Calculated properties

MnFe$_2$Ni$_3$ (space group P4/nmm, no. 129); MEAM (force field); cell volume (Z = 2): 138.8 Å³
Cs$_2$TeCl$_4$Br$_2$ (space group I4/mmm, no. 139); PET-OMat-S (machine-learned potential); cell volume: 669.5 Å³; number of formula units Z: 2
NaSrSb (space group Pnma); r2SCAN+rVV10; cell volume: 378.6 Å³; number of atoms in the cell: 12
Zn$_4$STe$_3$ (space group R3m, no. 160); LDA; cell volume (hexagonal axes): 602.9 Å³; number of atoms in the cell: 24; volume per atom: 25.12 Å³
SrPdSi$_3$ (space group I4mm, no. 107); HSE06; cell volume: 184.6 Å³; number of atoms in the cell: 10; volume per atom: 18.46 Å³
BaCaSn$_2$O$_6$ (space group P4/mmm, no. 123); SevenNet-l3i5 (machine-learned potential); cell volume (10 atoms): 140.6 Å³
Hf$_2$GeO$_6$ (space group P4$_2$/mnm, no. 136); HSE06; cell volume: 205.7 Å³; number of atoms in the cell: 18; volume per atom: 11.43 Å³
RhPd$_3$ (space group Pmmn, no. 59); r2SCAN (remark: doubtful); cell volume: 118.7 Å³; number of atoms in the cell: 8
CsIn$_5$S$_8$ (space group C2/m, no. 12); r2SCAN+rVV10; cell volume: 672.0 Å³; number of atoms in the cell: 28; volume per atom: 24.00 Å³
(As$_4$SeS$_2$)(As$_4$S$_3$) (space group P1, no. 1); r2SCAN+rVV10; cell volume: 377.7 Å³; number of atoms in the cell: 14; volume per atom: 26.98 Å³
indium trifluoride (space group Pm$\bar{3}$m, no. 221); CHGNet 0.3.0+D3(BJ) (machine-learned potential); cell volume (4 atoms): 72.52 Å³; volume per atom: 18.13 Å³
Mo4S3SeTe4 (space group P3m1); rev-vdW-DF2; cell volume: 259.6 Å³; number of formula units Z: 1; volume per atom: 21.64 Å³
Fe$_3$Ir$_8$ (space group C2/m, no. 12); MACE-MPA-0 (machine-learned potential); cell volume: 305.3 Å³; number of atoms in the cell: 22; volume per atom: 13.88 Å³
In$_2$Al$_2$NSb$_3$ (space group Pmm2, no. 25); PBEsol; cell volume: 203.7 Å³; number of formula units Z: 1; volume per atom: 25.46 Å³
PbSi5GeC5 (space group Cm); r2SCAN; cell volume (24 atoms): 312.9 Å³
indium monoantimonide (space group P4$_2$/mnm, no. 136); r2SCAN+rVV10; cell volume: 293.0 Å³; number of formula units Z: 4